Computed values

DFT-HSE06 run on Ge3TeSe2 (Cmc21) finished: calculated electronic band gap = 0.72 eV
DFT-r2SCAN run on Sc6Si10O29 (P-1) finished: bulk modulus = 134 GPa
r2SCAN with HSE06 band edges run on orthorhombic CdBeSe₂ (#33), Li_Be, optimal growth conditions for forming the defect (remark: further charges may be stable) finished: formation energy at the VBM for charge state 0 = 0.96 eV, formation energy at the VBM for charge state -1 = 1.44 eV
DFT-r2SCAN run on monoclinic La₃RhC₄ (#12) finished: C11 = 250 GPa, C12 = 41.5 GPa, C13 = 74.3 GPa, C22 = 153 GPa, C23 = 69.2 GPa, C33 = 127 GPa
DFT-r2SCAN run on orthorhombic Pd₃Si (#62), at T = 300 K (remark: metallic, and in good metals electrons carry most of the heat; the lattice part leaves out scattering by electrons, so may be too high) finished: electronic thermal conductivity κ_e at 300 K estimated using the Wiedemann-Franz law = 30 W/m·K, κ_L = 2.6 W/m·K, lattice thermal conductivity without isotope scattering = 2.6 W/m·K, κ_lat (grain size 100 nm) = 2.1 W/m·K, lattice thermal diffusivity (D_lat) = 0.98 mm²/s, constant-volume volumetric heat capacity ρc_v = 2.65 MJ/(m³ K), heat-capacity-weighted anharmonic linewidth (% of frequency) = 1.8
r2SCAN+rVV10 with HSE06 band edges run on 3R-MoTe₂, V_Te, 3a (0, 0, 0.25) (remark: further charges may be stable) finished: N_unpaired (q = 0) = 0.00, N_unpaired (q = -1) = 1
DFT-HSE06 run on Cs2VO(P2O7) (Pnma) finished: calculated lowest direct bandgap = 4.40 eV
DFT-r2SCAN run on orthorhombic HfTaB₄ (#71) finished: CIELAB lightness L* = 79, CIELAB a* = 1, b* coordinate in CIELAB colour space = 12, chroma (C*_ab) = 12
r2SCAN+rVV10 run on tetragonal Ba₄BiP₂ (#122) finished: Ba 5p orbital occupancy per atom = 6.0, Ba 5p-band center vs. E_F (occupied states) = -13.01 eV, Bi 6s orbital occupancy per atom = 1.8, Bi 6s-band center vs. E_F (occupied states) = -9.40 eV, Bi 6p orbital occupancy per atom = 4.7, Bi 6p-band center vs. E_F (occupied states) = -0.80 eV
DFT-r2SCAN run on YWB4 (Pbam) finished: energy above the convex hull = 0.0 meV/atom, cohesive energy per atom = 6.78 eV/atom, density ρ = 8.25 g/cc, ΔE_f with SOC = -0.627 eV/atom
DFT-r2SCAN run on TbO(OH) (P21/m), (100) surface, ending in H over 2 O finished: surface formation energy = 0.72 J/m^2
r2SCAN+U and HSE06 run on Ba2FeNbO6 (Fm-3m) finished: static ε_r = 64.5
HSE06 + spin-orbit coupling run on double perovskite Sr₂InSbO₆, electrons finished: 300 K Seebeck coefficient when doped to 1e+18 carriers per cubic centimeter = -358 μV/K, 300 K Seebeck coefficient when doped to 1e+19 carriers per cubic centimeter = -172 μV/K, 300 K Seebeck coefficient when doped to 1e+20 carriers per cubic centimeter = -50 μV/K
r2SCAN+SOC run on rhombohedral BaIr (#166), under 6 GPa pressure finished: DOS near E_F (about ±0.2 eV) = 0.727 states/eV per atom, largest atomic spin magnetic moment = 0.006 μ_B
DFT-r2SCAN run on trigonal BaScV₂O₈ (#164), Vac_O⁰ (1-fold site), 36-site supercell, all Δμ = 0 relative to the elemental phases finished: defect formation enthalpy ΔH_f = -1.48 eV
DFT-r2SCAN run on cubic Cu₃CrS₄ (#215) finished: N(E_F) = 0.29 per eV per atom